First-principles data

Formula; Symmetry; Case; Functional; Remark; Result
SmH3; P-3c1; hole transport; DFT-HSE06; -; "(PF/τ)_max (300 K) 2.4 ×10¹⁰ W/(m K² s); (PF/τ)_max (600 K) 6.8 ×10¹⁰ W/(m K² s); (PF/τ)_max (900 K) 12 ×10¹⁰ W/(m K² s)"
Cu3POSe3; Cm; conduction electrons; r2SCAN + SOC; The undoped crystal's own electrons and holes change the coefficient by 10 μV/K or more up to 10¹⁸ per cm³ at 600 K and up to 10¹⁹ at 900 K, and the second set's often at heavier doping and lower temperature too. Those values hang on the gap, and on giving electrons and holes the same relaxation time. r2SCAN usually makes a gap too narrow. HSE06 gives these bands a gap of 1.28 eV; "(PF/τ)_max (300 K) 7.7 ×10¹⁰ W/(m K² s); (PF/τ)_max (600 K) 24 ×10¹⁰ W/(m K² s); (PF/τ)_max (900 K) 41 ×10¹⁰ W/(m K² s)"
Ba2YInS5; Cmc21; conduction electrons; r2SCAN + SOC; -; "(PF/τ)_max (300 K) 3.1 ×10¹⁰ W/(m K² s); (PF/τ)_max (600 K) 11 ×10¹⁰ W/(m K² s); (PF/τ)_max (900 K) 20 ×10¹⁰ W/(m K² s)"
BaTeS2; Imm2; conduction electrons; r2SCAN + SOC; The undoped crystal's own electrons and holes change the coefficient by 10 μV/K or more up to 10¹⁸ per cm³ at 900 K, and the second set's often at heavier doping and lower temperature too. Those values hang on the gap, and on giving electrons and holes the same relaxation time. r2SCAN usually makes a gap too narrow. HSE06 gives these bands a gap of 1.64 eV; peak τ-scaled power factor σS²/τ at 300 K under the constraint abs(S) ≥ 100 μV K⁻¹ 7.3 ×10¹⁰ W/(m K² s)
Ca4GeN4; P21/c; holes; r2SCAN + SOC; -; "(PF/τ)_max (300 K) 5.8 ×10¹⁰ W/(m K² s); (PF/τ)_max (600 K) 7.6 ×10¹⁰ W/(m K² s); (PF/τ)_max (900 K) 8.3 ×10¹⁰ W/(m K² s)"
Ag2HgGeTeS3; Cm; conduction electrons; r2SCAN + SOC; The undoped crystal's own electrons and holes change the coefficient by 10 μV/K or more up to 10¹⁸ per cm³ at 600 K and up to 10¹⁹ at 900 K, and the second set's often at heavier doping and lower temperature too. Those values hang on the gap, and on giving electrons and holes the same relaxation time. r2SCAN usually makes a gap too narrow. HSE06 gives these bands a gap of 0.80 eV; "peak τ-scaled power factor σS²/τ at 600 K under the constraint abs(S) ≥ 100 μV K⁻¹ 3.6 ×10¹⁰ W/(m K² s); peak τ-scaled power factor σS²/τ at 900 K under the constraint abs(S) ≥ 100 μV K⁻¹ 10 ×10¹⁰ W/(m K² s)"
BiSbS3; Pnma; conduction electrons; HSE06 + SOC; -; "(PF/τ)_max (300 K) 6.3 ×10¹⁰ W/(m K² s); (PF/τ)_max (600 K) 13 ×10¹⁰ W/(m K² s); (PF/τ)_max (900 K) 17 ×10¹⁰ W/(m K² s)"
Li2CdSiS4; Pmn21; electrons; r2SCAN + SOC; -; "(PF/τ)_max (300 K) 5.6 ×10¹⁰ W/(m K² s); (PF/τ)_max (600 K) 20 ×10¹⁰ W/(m K² s); (PF/τ)_max (900 K) 35 ×10¹⁰ W/(m K² s)"
Ba2Sr2Bi2S; I4/mmm; conduction electrons; r2SCAN + SOC; The undoped crystal's own electrons and holes change the coefficient by 10 μV/K or more up to 10¹⁸ per cm³ at 600 K and up to 10¹⁹ at 900 K, and the second set's often at heavier doping and lower temperature too. Those values hang on the gap, and on giving electrons and holes the same relaxation time. r2SCAN usually makes a gap too narrow; "(PF/τ)_max (300 K) 2.6 ×10¹⁰ W/(m K² s); (PF/τ)_max (600 K) 8.9 ×10¹⁰ W/(m K² s); (PF/τ)_max (900 K) 22 ×10¹⁰ W/(m K² s)"
AuI; P42/ncm; conduction electrons; HSE06 + SOC; -; "(PF/τ)_max (300 K) 18 ×10¹⁰ W/(m K² s); (PF/τ)_max (600 K) 48 ×10¹⁰ W/(m K² s); (PF/τ)_max (900 K) 75 ×10¹⁰ W/(m K² s)"
KNa2AuO2; Pnnm; conduction electrons; r2SCAN + SOC; -; "(PF/τ)_max (300 K) 15 ×10¹⁰ W/(m K² s); (PF/τ)_max (600 K) 42 ×10¹⁰ W/(m K² s); (PF/τ)_max (900 K) 64 ×10¹⁰ W/(m K² s)"
monoclinic LaTaO4; P21/c; holes; HSE06 + SOC; -; "(PF/τ)_max (300 K) 13 ×10¹⁰ W/(m K² s); (PF/τ)_max (600 K) 20 ×10¹⁰ W/(m K² s); (PF/τ)_max (900 K) 21 ×10¹⁰ W/(m K² s)"
ordered MoSe0.5S1.5; P3m1; conduction electrons; r2SCAN + SOC; The undoped crystal's own electrons and holes change the coefficient by 10 μV/K or more up to 10¹⁹ per cm³ at 900 K, and the second set's often at heavier doping and lower temperature too. Those values hang on the gap, and on giving electrons and holes the same relaxation time. r2SCAN usually makes a gap too narrow. HSE06 gives these bands a gap of 1.16 eV; "(PF/τ)_max (300 K) 13 ×10¹⁰ W/(m K² s); (PF/τ)_max (600 K) 36 ×10¹⁰ W/(m K² s); (PF/τ)_max (900 K) 55 ×10¹⁰ W/(m K² s)"
BeSiAsP; I212121; hole transport; r2SCAN + SOC; -; peak τ-scaled power factor σS²/τ at 300 K under the constraint abs(S) ≥ 100 μV K⁻¹ 11 ×10¹⁰ W/(m K² s)
CdInPS; R3m; conduction electrons; r2SCAN + SOC; -; "(PF/τ)_max (300 K) 1.3 ×10¹⁰ W/(m K² s); (PF/τ)_max (600 K) 3.6 ×10¹⁰ W/(m K² s); (PF/τ)_max (900 K) 6.5 ×10¹⁰ W/(m K² s)"
K4BeAs2; R-3m; hole transport; r2SCAN + SOC; "The undoped crystal's own electrons and holes change the coefficient by 10 μV/K or more up to 10¹⁸ per cm³ at 900 K, and the second set's often at heavier doping and lower temperature too. Those values hang on the gap, and on giving electrons and holes the same relaxation time. r2SCAN usually makes a gap too narrow. HSE06 gives these bands a gap of 1.55 eV; The holes are so heavy that they may hop rather than move in bands, which the calculation assumes"; "(PF/τ)_max (300 K) 16 ×10¹⁰ W/(m K² s); (PF/τ)_max (600 K) 17 ×10¹⁰ W/(m K² s); (PF/τ)_max (900 K) 17 ×10¹⁰ W/(m K² s)"
CdAl4As4Se; R3m; hole transport; HSE06 + SOC; -; peak τ-scaled power factor σS²/τ at 300 K under the constraint abs(S) ≥ 100 μV K⁻¹ 4.3 ×10¹⁰ W/(m K² s)
ordered Hf0.5Ti0.5S2; P2/m; hole transport; r2SCAN + SOC; The undoped crystal's own electrons and holes change the coefficient by 10 μV/K or more up to 10¹⁹ per cm³ at 600 K and up to 10¹⁹ at 900 K, and the second set's often at heavier doping and lower temperature too. Those values hang on the gap, and on giving electrons and holes the same relaxation time. r2SCAN usually makes a gap too narrow. HSE06 gives these bands a gap of 1.08 eV; "(PF/τ)_max (300 K) 15 ×10¹⁰ W/(m K² s); (PF/τ)_max (600 K) 38 ×10¹⁰ W/(m K² s); (PF/τ)_max (900 K) 67 ×10¹⁰ W/(m K² s)"
Tb2SnS5; Pbam; conduction electrons; DFT-HSE06; -; "peak τ-scaled power factor σS²/τ at 300 K under the constraint abs(S) ≥ 100 μV K⁻¹ 2.3 ×10¹⁰ W/(m K² s); peak τ-scaled power factor σS²/τ at 600 K under the constraint abs(S) ≥ 100 μV K⁻¹ 9.6 ×10¹⁰ W/(m K² s); peak τ-scaled power factor σS²/τ at 900 K under the constraint abs(S) ≥ 100 μV K⁻¹ 22 ×10¹⁰ W/(m K² s)"
tetragonal SrC2; -; hole transport; r2SCAN + SOC; -; "(PF/τ)_max (300 K) 16 ×10¹⁰ W/(m K² s); (PF/τ)_max (600 K) 48 ×10¹⁰ W/(m K² s); (PF/τ)_max (900 K) 69 ×10¹⁰ W/(m K² s)"
ordered Ba0.75Ca0.25O; Amm2; conduction electrons; HSE06 + SOC; -; "(PF/τ)_max (300 K) 7.8 ×10¹⁰ W/(m K² s); (PF/τ)_max (600 K) 27 ×10¹⁰ W/(m K² s); (PF/τ)_max (900 K) 53 ×10¹⁰ W/(m K² s)"
AuGeAs; C2; conduction electrons; r2SCAN + SOC; The undoped crystal's own electrons and holes change the coefficient by 10 μV/K or more up to 10¹⁹ per cm³ at 600 K and up to 10²⁰ at 900 K, and the second set's often at heavier doping and lower temperature too. Those values hang on the gap, and on giving electrons and holes the same relaxation time. r2SCAN usually makes a gap too narrow. HSE06 gives these bands a gap of 0.46 eV; peak τ-scaled power factor σS²/τ at 300 K under the constraint abs(S) ≥ 100 μV K⁻¹ 13 ×10¹⁰ W/(m K² s)
CaAgSb; Pnma; conduction electrons; HSE06 + SOC; -; "(PF/τ)_max (300 K) 9.1 ×10¹⁰ W/(m K² s); (PF/τ)_max (900 K) 54 ×10¹⁰ W/(m K² s)"
CsBO2; R-3c; hole transport; HSE06 + SOC; The holes are so heavy that they may hop rather than move in bands, which the calculation assumes; "(PF/τ)_max (300 K) 5.6 ×10¹⁰ W/(m K² s); (PF/τ)_max (600 K) 4.1 ×10¹⁰ W/(m K² s); (PF/τ)_max (900 K) 3.0 ×10¹⁰ W/(m K² s)"